intermetallic LaAgCd (P-6m2, No. 187)
functional: r2SCAN
colour CIELAB (L*): 84
colour CIELAB (a*): 2
colour CIELAB (b*): 14
colour CIELAB (C*): 14

Mo2As3P (Cm, No. 8)
functional: r2SCAN
colour CIELAB (L*): 74
colour CIELAB (a*): 0.00
colour CIELAB (b*): -2
colour CIELAB (C*): 2

intermetallic NbRu2Zn (Fm-3m, No. 225)
functional: r2SCAN
colour CIELAB (L*): 79
colour CIELAB (a*): 2
colour CIELAB (b*): -4
colour CIELAB (C*): 4

intermetallic TaNb6Sn (Pm-3, No. 200)
functional: r2SCAN
colour CIELAB (L*): 82
colour CIELAB (a*): 0.00
colour CIELAB (b*): 2
colour CIELAB (C*): 2

intermetallic TaMn (Pm-3m, No. 221)
functional: r2SCAN
colour CIELAB (L*): 81
colour CIELAB (a*): -1
colour CIELAB (b*): -1
colour CIELAB (C*): 1

intermetallic Sc2HfRh3 (P4/mmm, No. 123)
functional: r2SCAN
colour CIELAB (L*): 69
colour CIELAB (a*): 9
colour CIELAB (b*): 10
colour CIELAB (C*): 14

Mg2Nb2Ir3 (R-3m)
functional: r2SCAN
colour CIELAB (L*): 75
colour CIELAB (a*): 2
colour CIELAB (b*): 0.00
colour CIELAB (C*): 2

intermetallic Sc4Pd2Pt (R-3m, No. 166)
functional: r2SCAN
colour CIELAB (L*): 76
colour CIELAB (a*): -1
colour CIELAB (b*): 24
colour CIELAB (C*): 24